Simulation summary

crystal, symmetry, case, method, remark, result
RbCdZrF7, Cmcm, holes, HSE06+SOC, "The holes are so heavy that they may hop rather than move in bands, which the calculation assumes", maximum power factor per unit relaxation time (PF/τ) at 300 K 5.2 ×10¹⁰ W/(m K² s); maximum power factor per unit relaxation time (PF/τ) at 600 K 3.2 ×10¹⁰ W/(m K² s); maximum power factor per unit relaxation time (PF/τ) at 900 K 2.5 ×10¹⁰ W/(m K² s)
Bi3W2SbO12, "P1, no. 1", holes, HSE06+SOC, -, maximum power factor per unit relaxation time (PF/τ) at 300 K 6.3 ×10¹⁰ W/(m K² s); maximum power factor per unit relaxation time (PF/τ) at 600 K 8.2 ×10¹⁰ W/(m K² s); maximum power factor per unit relaxation time (PF/τ) at 900 K 7.4 ×10¹⁰ W/(m K² s)
InPSe3S, P1, holes, HSE06+SOC, -, maximum S²σ/τ at 300 K for abs(S) ≥ 100 μV/K 6.5 ×10¹⁰ W/(m K² s)
BiSF, "Pnma, no. 62", n-type carriers, r2SCAN+SOC, -, maximum power factor per unit relaxation time (PF/τ) at 300 K 12 ×10¹⁰ W/(m K² s); maximum power factor per unit relaxation time (PF/τ) at 600 K 24 ×10¹⁰ W/(m K² s); maximum power factor per unit relaxation time (PF/τ) at 900 K 36 ×10¹⁰ W/(m K² s)
PbNb3S6, P63/mcm, holes, HSE06+SOC, -, maximum power factor per unit relaxation time (PF/τ) at 300 K 1.5 ×10¹⁰ W/(m K² s); maximum power factor per unit relaxation time (PF/τ) at 600 K 6.1 ×10¹⁰ W/(m K² s); maximum power factor per unit relaxation time (PF/τ) at 900 K 13 ×10¹⁰ W/(m K² s)
potassium lutetium sulfide, "R-3m, no. 166", holes, r2SCAN+SOC, -, maximum power factor per unit relaxation time (PF/τ) at 300 K 8.8 ×10¹⁰ W/(m K² s); maximum power factor per unit relaxation time (PF/τ) at 600 K 22 ×10¹⁰ W/(m K² s); maximum power factor per unit relaxation time (PF/τ) at 900 K 37 ×10¹⁰ W/(m K² s)
chlorspodiosite (Ca2(PO4)Cl), -, n-type carriers, HSE06+SOC, -, maximum power factor per unit relaxation time (PF/τ) at 300 K 2.9 ×10¹⁰ W/(m K² s); maximum power factor per unit relaxation time (PF/τ) at 600 K 8.0 ×10¹⁰ W/(m K² s); maximum power factor per unit relaxation time (PF/τ) at 900 K 14 ×10¹⁰ W/(m K² s)
Y2Cu2O2TeSe, P4mm, electrons, r2SCAN+SOC, -, maximum S²σ/τ at 300 K for abs(S) ≥ 100 μV/K 2.5 ×10¹⁰ W/(m K² s)